Computed values

Crystal, Space group, Theory, Total magnetic moment [μB per formula unit]
monoclinic ZnCu2SiTe2S2, C2, r²SCAN, 0.00